DFT results

formula	symmetry	case	functional	remark	Seebeck coefficient (1e+18 cm⁻³ doping, 600 K) [μV K⁻¹]	Seebeck coefficient (1e+19 cm⁻³ doping, 600 K) [μV K⁻¹]	Seebeck coefficient (1e+20 cm⁻³ doping, 600 K) [μV K⁻¹]	Seebeck coefficient (1e+21 cm⁻³ doping, 600 K) [μV K⁻¹]
MgSn(BO3)2	R-3	electrons	HSE06 + spin-orbit coupling	-	-548	-351	-168	-55
Nb2Ru3Ge2	R3m	holes	HSE06 + spin-orbit coupling	-	617	445	254	98
WCdSr2O6	P21/c, #14	mobile electrons	HSE06 + spin-orbit coupling	-	-753	-554	-358	-174
AlKP4O12	C2/m, #12	holes in the valence band	r2SCAN + spin-orbit coupling	The holes are so heavy that they may hop rather than move in bands, which the calculation assumes	747	548	350	151